We ran r2SCAN on ReCoF₆ (#148) and found that its unit-cell volume (hexagonal axes, 24 atoms) is 308.4 Å³ and its volume per atom is 12.85 Å³.